Simulation summary

| Crystal | Symmetry | Functional | Result |
|---|---|---|---|
| Fr2SnCl6 | Fm-3m, #225 | r²SCAN+rVV10 shifted to the HSE06 gap | zero-frequency electronic refractive index 1.76; electronic part of the relative permittivity (ε_el) 3.08; refractive index at a wavelength of 589 nm 1.78; Abbe value 38; direct absorption onset at α = 1 μm⁻¹ 4.30 eV; calculated absorption edge offset above E_g 0.28 eV |
| BaSrCrSnO6 | F-43m | r²SCAN+U shifted to the HSE06 gap | zero-frequency electronic refractive index 2.22; electronic part of the relative permittivity (ε_el) 4.91; refractive index at a wavelength of 589 nm 2.50; direct absorption onset at α = 1 μm⁻¹ 2.29 eV; calculated absorption edge offset above E_g 0.12 eV; direct absorption onset at α = 10 μm⁻¹ 2.31 eV |
| Sr2Fe2O5 | Ima2, #46 | r²SCAN+U shifted to the HSE06 gap | zero-frequency electronic refractive index 2.04; electronic part of the relative permittivity (ε_el) 4.15; refractive index at a wavelength of 589 nm 2.12; birefringence Δn at long wavelengths 0.041; birefringence Δn at 589 nm 0.048; Abbe value 17 |
| CrP2O7 | P-1, #2 | r²SCAN+U shifted to the HSE06 gap | zero-frequency electronic refractive index 1.70; electronic part of the relative permittivity (ε_el) 2.87; refractive index at a wavelength of 589 nm 1.72; birefringence Δn at long wavelengths 0.083; birefringence Δn at 589 nm 0.090; Abbe value 46 |
| BiNi2InO6 | R3, #146 | r²SCAN+U shifted to the HSE06 gap | zero-frequency electronic refractive index 2.32; electronic part of the relative permittivity (ε_el) 5.39; refractive index at a wavelength of 589 nm 2.56; birefringence Δn at long wavelengths 0.085; birefringence Δn at 589 nm 0.081; direct absorption onset at α = 1 μm⁻¹ 1.82 eV |
| alpha-Rb2Al2O(BO3)2 | - | r²SCAN shifted to the HSE06 gap | zero-frequency electronic refractive index 1.53; electronic part of the relative permittivity (ε_el) 2.34; refractive index at a wavelength of 589 nm 1.54; birefringence Δn at long wavelengths 0.020; birefringence Δn at 589 nm 0.021; Abbe value 73 |
| Cs2KTlF6 | C2/m | r²SCAN shifted to the HSE06 gap | zero-frequency electronic refractive index 1.52; electronic part of the relative permittivity (ε_el) 2.30; refractive index at a wavelength of 589 nm 1.53; birefringence Δn at long wavelengths 0.001; birefringence Δn at 589 nm 0.001; Abbe value 62 |
| KBPO4F | Cc, #9 | r²SCAN shifted to the HSE06 gap | zero-frequency electronic refractive index 1.51; electronic part of the relative permittivity (ε_el) 2.27; refractive index at a wavelength of 589 nm 1.51; birefringence Δn at long wavelengths 0.018; birefringence Δn at 589 nm 0.019; Abbe value 100 |
| SiSe2 | P21/c, #14 | r²SCAN+rVV10 shifted to the HSE06 gap | zero-frequency electronic refractive index 2.33; electronic part of the relative permittivity (ε_el) 5.43; refractive index at a wavelength of 589 nm 2.45; birefringence Δn at long wavelengths 0.129; birefringence Δn at 589 nm 0.166; Abbe value 15 |
| FrNaPo | P4/nmm, #129 | r²SCAN shifted to the HSE06 gap with spin–orbit coupling | zero-frequency electronic refractive index 2.32; electronic part of the relative permittivity (ε_el) 5.38; refractive index at a wavelength of 589 nm 2.52; birefringence Δn at long wavelengths 0.004; birefringence Δn at 589 nm 0.039; direct absorption onset at α = 1 μm⁻¹ 1.31 eV |
| Na4SnO3 | Cc, #9 | r²SCAN shifted to the HSE06 gap | zero-frequency electronic refractive index 1.89; electronic part of the relative permittivity (ε_el) 3.59; refractive index at a wavelength of 589 nm 2.04; birefringence Δn at long wavelengths 0.065; birefringence Δn at 589 nm 0.097; Abbe value 6.4 |
| RbLiHfSe3 | P21/m, #11 | r²SCAN+rVV10 shifted to the HSE06 gap | zero-frequency electronic refractive index 2.42; electronic part of the relative permittivity (ε_el) 5.85; refractive index at a wavelength of 589 nm 2.74; birefringence Δn at long wavelengths 0.261; birefringence Δn at 589 nm 0.613; direct absorption onset at α = 1 μm⁻¹ 2.22 eV |
| WTeO6 | P21/c, #14 | r²SCAN shifted to the HSE06 gap | zero-frequency electronic refractive index 2.22; electronic part of the relative permittivity (ε_el) 4.95; refractive index at a wavelength of 589 nm 2.32; birefringence Δn at long wavelengths 0.017; birefringence Δn at 589 nm 0.022; Abbe value 18 |
| Ca3MgSe4 | P4/mmm, #123 | r²SCAN+rVV10 shifted to the HSE06 gap | zero-frequency electronic refractive index 2.30; electronic part of the relative permittivity (ε_el) 5.27; refractive index at a wavelength of 589 nm 2.41; birefringence Δn at long wavelengths 0.001; birefringence Δn at 589 nm 0.004; Abbe value 15 |
| MgGa2Te3Se | P1, #1 | r²SCAN+rVV10 shifted to the HSE06 gap | zero-frequency electronic refractive index 2.72; electronic part of the relative permittivity (ε_el) 7.42; refractive index at a wavelength of 589 nm 3.07; birefringence Δn at long wavelengths 0.060; birefringence Δn at 589 nm 0.145; direct absorption onset at α = 1 μm⁻¹ 2.48 eV |
| La2SnF8 | C2/m, #12 | r²SCAN shifted to the HSE06 gap | zero-frequency electronic refractive index 1.72; electronic part of the relative permittivity (ε_el) 2.97; refractive index at a wavelength of 589 nm 1.75; birefringence Δn at long wavelengths 0.023; birefringence Δn at 589 nm 0.023; Abbe value 44 |